First-principles data

According to r2SCAN+SOC, ordered In₀.₅GaAl₀.₅NAs in Pm has a conventional cell volume (8 atoms) of 138.5 Å³.

At the GAM level, L12 FePd₃ in Pm-3m shows a conventional cell volume (Z = 1) of 61.33 Å³.

According to r2SCAN+rVV10, K7Li6Be6(PF6)F24 in R3 has a conventional cell volume (hexagonal axes) of 2442 Å³ and a number of atoms in the cell of 150.

According to PBEsol, ordered AlP₀.₂₅As₀.₅Sb₀.₂₅ in Cmmm has a conventional cell volume (16 atoms) of 299.2 Å³.

At the MACE-MPA-0 (machine-learned potential) level, Cu₂GaInO₄ in P-6m2 shows a conventional cell volume of 207.2 Å³ and a number of formula units Z of 2.

According to PBE, CRuS in Pmn2₁ has a conventional cell volume of 71.39 Å³, a number of atoms in the cell of 6 and a volume per atom of 11.90 Å³.

At the r²SCAN level, Fe₈GeZr₃ in R3m shows a conventional cell volume (hexagonal axes, 36 atoms) of 518.0 Å³.

At the r2SCAN+rVV10 level, CaMgS₄Sn₂ in R-3m shows a conventional cell volume (hexagonal axes, 24 atoms) of 539.8 Å³.

At the HSE06 level, AsLaNRu in P4/nmm shows a conventional cell volume (8 atoms) of 136.4 Å³.

At the r²SCAN level, GaInS₃ in P6₁ shows a conventional cell volume (30 atoms) of 716.6 Å³ and a volume per atom of 23.89 Å³.

According to vdW-DF3-opt1, AlF₆Ir in R-3 has a conventional cell volume (hexagonal axes) of 265.7 Å³ and a number of atoms in the cell of 24.

At the r²SCAN level, Mn₂Na₃Se₆Th in C2/m shows a conventional cell volume (Z = 2) of 575.3 Å³.

According to r2SCAN+rVV10, KOTl in P2₁/m has a conventional cell volume (6 atoms) of 143.2 Å³.

At the SevenNet-0 (machine-learned potential) level, CrB-type scandium monosilicide shows a conventional cell volume of 145.1 Å³ and a number of formula units Z of 4.

At the PBEsol level, Ti5Ir in Cmmm shows a conventional cell volume (12 atoms) of 188.3 Å³.

According to PBEsol, MgS₂Se₂Ti₂ in C2/m has a conventional cell volume of 258.3 Å³ and a number of atoms in the cell of 14.